Simulation summary

PBEsol run on Ruddlesden-Popper dibarium stannate in #139, uniaxial [001] strain of +1.6% finished: mean electron effective mass = 0.38 electron masses
r2SCAN+rVV10 run on HfSn3S8 in #8 finished: mean electron effective mass = 0.46 electron masses
PBEsol+D3(BJ) run on perovskite potassium trifluoromagnesate finished: mean electron effective mass = 0.51 electron masses
PBE run on ordered In0.5Al0.25Ga0.25P0.5As0.5 in #1, superlattice, 2/2 stacking finished: mean electron effective mass = 0.05 electron masses
PBEsol run on c-boron monoarsenide, uniaxial [111] strain of +1.5% finished: mean electron effective mass = 0.30 electron masses
LDA run on ordered Ga0.5Al0.5Sb in #115 (remark: doubtful) finished: mean electron effective mass = 0.11 electron masses
PBEsol run on normal spinel dimagnesium titanate (remark: doubtful) finished: mean electron effective mass = 2.64 electron masses
MS2 run on calcite (calcium carbonate) finished: mean electron effective mass = 1.81 electron masses